| Formula | Symmetry | Method | Net magnetic moment [μB/formula unit] |
|---|---|---|---|
| Na2HfS3 | C2/m | DFT-r2SCAN | 0.00 |